Formula, Symmetry, Functional, Result
GaZnBa₂, "Imm2, No. 44", LDA, cell volume 226.1 Å³; number of formula units Z 2
Cr₄GaSe₈, "F4̄3m, No. 216", r2SCAN, cell volume (Z = 4) 1129 Å³; volume per atom 21.71 Å³
Hg₂MgTe₃, "Imm2, No. 44", r2SCAN+rVV10, cell volume 411.1 Å³; number of formula units Z 2; volume per atom 34.26 Å³
NbTa₂N₃, "P6̄2c, No. 190", HSE06, cell volume 135.1 Å³; number of atoms in the cell 12
HfAg₂Te₃, "C2/m, No. 12", r2SCAN+rVV10, cell volume 660.2 Å³; number of formula units Z 4
Al₄PAs₃, "R3m, No. 160", PBEsol, cell volume (hexagonal axes) 534.9 Å³; number of formula units Z 3; volume per atom 22.29 Å³
Bi2InGaC2O2, P3m1, PBEsol, cell volume 126.0 Å³; number of formula units Z 1; volume per atom 15.75 Å³
C20H28N8Na2NiO6, P-1, r2SCAN+rVV10, cell volume 630.5 Å³; number of atoms in the cell 65
PdNi, "R3̄m, No. 166", LDA, cell volume (hexagonal axes) 74.18 Å³; number of atoms in the cell 6
Si₉Ge₃N₁₆, "P1, No. 1", GFN1-xTB (tight binding), cell volume 330.2 Å³; number of formula units Z 1
B2 AuY, -, PBEsol, cell volume 44.80 Å³; number of atoms in the cell 2; volume per atom 22.40 Å³
Ti3Ta3Ge4, Amm2, PBEsol, cell volume 317.5 Å³; number of atoms in the cell 20; volume per atom 15.87 Å³
SnPbZnMgTe₄, "P2/m, No. 10", PBEsol, cell volume 225.3 Å³; number of formula units Z 1
Ti₂PbSrO₆, "Pmm2, No. 25", PBE, cell volume 138.5 Å³; number of formula units Z 1
B2 AgLa, -, HSEsol, cell volume (Z = 1) 54.38 Å³; volume per atom 27.19 Å³
ZnMg₂N₂, "C2/m, No. 12", PET-OMat-S (machine-learned potential), cell volume 272.8 Å³; number of formula units Z 4
bcc Cs, -, PBEsol, cell volume (2 atoms) 216.1 Å³
Y₈Si, "Cmcm, No. 63", r2SCAN, cell volume (Z = 4) 1135 Å³
Hg₅ZnTe₆, "P31m, No. 157", r2SCAN, cell volume 411.8 Å³; number of formula units Z 1; volume per atom 34.32 Å³
BiCuK₂, "Cmcm, No. 63", r2SCAN+rVV10, cell volume 530.1 Å³; number of formula units Z 4
Bi₃Nb₂Sc₃, "P6₃/mcm, No. 193", r2SCAN+rVV10, cell volume (Z = 2) 360.5 Å³
PtCo₄Ge, "P6̄m2, No. 187", r2SCAN, cell volume (Z = 1) 74.54 Å³; volume per atom 12.42 Å³
AcPm₂Rb₃Se₆, "C2/m, No. 12", r2SCAN+rVV10, cell volume (24 atoms) 795.1 Å³
In4BP2As3, R3m, PET-OMAD-S (machine-learned potential), cell volume (hexagonal axes) 725.0 Å³; number of atoms in the cell 30
Cr₂N, "P3̄1m, No. 162", r2SCAN, cell volume (Z = 3) 93.87 Å³; volume per atom 10.43 Å³
WLa₂NaO₆, "P2₁/c, No. 14", r2SCAN+U, cell volume 273.0 Å³; number of atoms in the cell 20; volume per atom 13.65 Å³
Sr2AgZn3Sn4, P-4m2, r2SCAN, cell volume (Z = 1) 245.8 Å³
BaCrSi2O6, I4/mmm, r2SCAN+U, cell volume (40 atoms) 568.4 Å³
AuCuGdGe₂₄Si₃₂P₅, "P1, No. 1", r2SCAN, cell volume (64 atoms) 1348 Å³
SnIrFeMg, "F4̄3m, No. 216", MACE-MPA-0 (machine-learned potential), cell volume 253.2 Å³; number of formula units Z 4
ZrAu₂NiO₄, "P1̄, No. 2", r2SCAN+U, cell volume (16 atoms) 213.8 Å³
IrSc₂Y, "Pnma, No. 62", r2SCAN, cell volume 371.5 Å³; number of atoms in the cell 16